Formula  Symmetry  Theory  Largest static d for like polarisations [pm/V]  Powder-averaged static d [pm/V]
rubidium zinc iodide RbZnI3  Cmc21  r2SCAN, static, by perturbation theory  7.94  3.23